compound	space group	method	result
CrFeAs	F-43m	r2SCAN	NN Cr–Fe separation 2.45 Å; NN Fe–As separation 2.45 Å
As1 Hf2	Pnma	r2SCAN	NN Hf–As separation 2.68 Å
Cr1 P2 W1	Imm2	r2SCAN	NN Cr–P separation 2.39 Å; NN W–P separation 2.43 Å
Ca1 Co4 Sn12	Im-3	r2SCAN	NN Co–Sn separation 2.53 Å; NN Ca–Sn separation 3.42 Å